{"formula": "Pd5Al3", "sg": "#55", "xc": "r2SCAN meta-GGA", "unit cell volume [Å³]": 228.5, "number of formula units Z": 2, "volume per atom [Å³]": 14.28}
{"formula": "Li2ZrF6", "sg": "P-31m", "xc": "r2SCAN meta-GGA", "unit cell volume (9 atoms) [Å³]": 98.55}
{"formula": "Pb3SSe2", "sg": "C2/c", "xc": "r2SCAN meta-GGA", "unit cell volume (Z = 4) [Å³]": 685.2}
{"formula": "BaEu3H4Cl4", "sg": "#107", "xc": "DFT (PBEsol)", "unit cell volume [Å³]": 449.2, "number of formula units Z": 2}
{"formula": "Ir5Au", "sg": "P2/m", "xc": "r2SCAN meta-GGA", "unit cell volume (Z = 1) [Å³]": 88.83}
{"formula": "BeHg4Se3Te2", "sg": "#44", "xc": "DFT (PBEsol)", "unit cell volume (20 atoms) [Å³]": 568.5}
{"formula": "Ge2S2SeTe", "sg": "P3m1", "xc": "PBE+D3(BJ)", "unit cell volume [Å³]": 130.9, "number of formula units Z": 1, "volume per atom [Å³]": 21.82}
{"formula": "Cu2In2Sb", "sg": "#164", "xc": "r2SCAN meta-GGA", "unit cell volume [Å³]": 103.7, "number of formula units Z": 1}
{"formula": "ZrOsSb", "sg": "#216", "xc": "r2SCAN meta-GGA", "unit cell volume [Å³]": 255.6, "number of atoms in the cell": 12}
{"formula": "Cs4Cu10Au5", "sg": "#85", "xc": "r2SCAN meta-GGA", "unit cell volume (38 atoms) [Å³]": 884.6}
{"formula": "ReMoP2I2", "sg": "#26", "xc": "optB86b-vdW", "unit cell volume [Å³]": 263.4, "number of atoms in the cell": 12}
{"formula": "Tl2HgSnS4", "sg": "#5", "xc": "DFT (PBEsol)", "unit cell volume (16 atoms) [Å³]": 415.9}
{"formula": "CdSnO2", "sg": "#99", "xc": "vdW-DF-C09", "unit cell volume [Å³]": 66.64, "number of atoms in the cell": 4, "volume per atom [Å³]": 16.66}
{"formula": "AlGa3Sn4Te4", "sg": "Pm", "xc": "r2SCAN+D3(BJ)", "unit cell volume (12 atoms) [Å³]": 387.5}
{"formula": "anatase-type SnO2", "sg": "I41/amd", "xc": "DFT-LDA", "unit cell volume [Å³]": 159.5, "number of atoms in the cell": 12}
{"formula": "ZnTiIrGa", "sg": "#216", "xc": "DFT (PBEsol)", "unit cell volume [Å³]": 226.7, "number of atoms in the cell": 16, "volume per atom [Å³]": 14.17}